formula	symmetry	system	method	remark	result
argyrodite Li6PO5Br	-	-	PBEsol	-	lowest optical-branch frequency at the BZ center (negative for an imaginary mode) 91.71 cm^-1; average ε_∞ 2.921; n_avg (long-wavelength limit, mean over directions) 1.709; birefringence (n_e − n_o) 0.000
tetragonal CsSn4Bi3	P4/mmm, No. 123	-	AM05	-	lowest optical-branch frequency at the BZ center (negative for an imaginary mode) 21.97 cm^-1
orthorhombic CsPbBr3	Pnma	-	r2SCAN	-	lowest optical-branch frequency at the BZ center (negative for an imaginary mode) 19.14 cm^-1
trigonal Al3PAs2	P3m1, No. 156	+2% uniaxial strain along [1-100]	r2SCAN	-	lowest optical-branch frequency at the BZ center (negative for an imaginary mode) 72.63 cm^-1; directionally averaged lattice thermal conductivity κ_L at 300 K 58.29 W/m·K; κ_ph(300 K) perpendicular to the c axis 65.30 W/m·K; lattice thermal conductivity parallel to c (300 K) 44.27 W/m·K; directionally averaged lattice thermal conductivity at 300 K without isotope scattering 58.29 W/m·K
rhombohedral CuGeAsSe	R3m, No. 160	-	LDA	-	lowest optical-branch frequency at the BZ center (negative for an imaginary mode) 53.73 cm^-1
trigonal Sr3Au2Mg2P4	P-3m1, No. 164	on the lattice of Sr3Ag2Mg2P4	PBEsol	-	lowest optical-branch frequency at the BZ center (negative for an imaginary mode) 47.29 cm^-1
Ti3Zn2Sn	P4/mmm	on the lattice of Ti3Zn2Ga	HSE06	-	lowest optical-branch frequency at the BZ center (negative for an imaginary mode) 95.57 cm^-1
orthorhombic ordered In0.75Al0.25As0.5Sb0.5	Cmm2, No. 35	+1% uniaxial strain along [010], other dimensions held	BEEF-vdW	doubtful: differences from other cells or methods may come from unequal k-meshes, smearings or other settings	lowest optical-branch frequency at the BZ center (negative for an imaginary mode) 41.46 cm^-1
cubic Hf3Rh	Fm-3m, No. 225	on the lattice of Nb3Rh	HSE06	-	lowest optical-branch frequency at the BZ center (negative for an imaginary mode) 132.1 cm^-1
tetragonal RhAg4	I4/m, No. 87	+2.4% uniaxial strain along [001]	HISS	-	lowest optical-branch frequency at the BZ center (negative for an imaginary mode) 105.0 cm^-1
orthorhombic LaCuPdAu	Pmmm, No. 47	-	PBEsol	-	lowest optical-branch frequency at the BZ center (negative for an imaginary mode) -30.10 cm^-1
hexagonal CsLuSe2	P63/mmc, No. 194	-	r2SCAN	-	lowest optical-branch frequency at the BZ center (negative for an imaginary mode) 30.02 cm^-1; average ε_∞ 5.140; n_avg (long-wavelength limit, mean over directions) 2.267; birefringence (n_e − n_o) -0.158